| crystal | space group | method | result |
|---|---|---|---|
| Ag₃TaSSe₃ | R3m, no. 160 | r²SCAN | unit-cell volume (hexagonal axes) 709.4 Å³; number of atoms in the cell 24; volume per atom 29.56 Å³ |
| Ta₈CuAuAlGa | P422, no. 89 | r²SCAN | unit-cell volume 204.3 Å³; number of formula units Z 1 |
| Rb₃CuAu₂S₃ | P2₁/m, no. 11 | r2SCAN+rVV10 | unit-cell volume 552.2 Å³; number of formula units Z 2 |
| Pt5Sn | C2/m | GGA-PBEsol | unit-cell volume (12 atoms) 188.7 Å³ |
| TiPtAl2 | P4/mmm | PET-OMat-S (machine-learned potential) | unit-cell volume (Z = 1) 62.05 Å³ |
| BaEuTi2O5 | I4mm | MACE-MPA-0 (machine-learned potential) | unit-cell volume (36 atoms) 508.1 Å³; volume per atom 14.11 Å³ |
| TlBr | P4₂/nmc, no. 137 | r2SCAN+rVV10 | unit-cell volume (Z = 8) 543.5 Å³ |
| Co₃ZnSi₅ | P3m1, no. 156 | SevenNet-0 (machine-learned potential) | unit-cell volume (Z = 1) 118.0 Å³ |
| Ta₂ReB₆ | P6̄m2, no. 187 | GGA-PBE | unit-cell volume (Z = 1) 86.49 Å³ |
| BaCa₂F₆ | P6₃/mcm, no. 193 | r²SCAN | unit-cell volume (Z = 2) 335.5 Å³; volume per atom 18.64 Å³ |
| BaAgI₃ | C2/m, no. 12 | HSE06 | unit-cell volume (20 atoms) 841.6 Å³ |
| C₇H₃BaNO₄ | C2/c, no. 15 | r2SCAN+rVV10 | unit-cell volume 1446 Å³; number of atoms in the cell 128; volume per atom 11.30 Å³ |
| TmPO4 | I41/amd | r2SCAN, at 300 K with vibrations | unit-cell volume 277.4 Å³; number of formula units Z 4 |
| CaNi2In3 | Cmcm | r²SCAN | unit-cell volume (24 atoms) 471.8 Å³ |
| SrZnO₂ | Pnma, no. 62 | rigid-ion Morse (force field) | unit-cell volume 222.8 Å³; number of formula units Z 4 |
| Tm(SeO₃)Br | P2₁/m, no. 11 | r²SCAN | unit-cell volume (12 atoms) 247.4 Å³ |
| CsNa₂Au₃Bi₂ | R3̄m, no. 166 | r2SCAN+SOC | unit-cell volume (hexagonal axes) 737.0 Å³; number of atoms in the cell 24; volume per atom 30.71 Å³ |
| NaLaTi2O6 | R3 | r²SCAN | unit-cell volume (hexagonal axes) 346.8 Å³; number of atoms in the cell 30; volume per atom 11.56 Å³ |
| Gd₃Al₅O₁₂ garnet | - | r2SCAN+rVV10 | unit-cell volume (160 atoms) 1762 Å³ |
| Co₂Rh₃Al₄ | Pmmm, no. 47 | GGA-PBEsol | unit-cell volume (9 atoms) 143.0 Å³ |
| Cs₂CoReO₆ | P1, no. 1 | r2SCAN+U | unit-cell volume (40 atoms) 858.8 Å³ |
| MgHgO2 | C2/c | OFR2 | unit-cell volume 207.4 Å³; number of formula units Z 4 |
| Hf₃NiIr₂Cu₃Al₃ | Imm2, no. 44 | r²SCAN | unit-cell volume 357.2 Å³; number of atoms in the cell 24; volume per atom 14.88 Å³ |
| Na₂Se | P6₃/mmc, no. 194 | GGA-PBE | unit-cell volume 140.8 Å³; number of formula units Z 2; volume per atom 23.47 Å³ |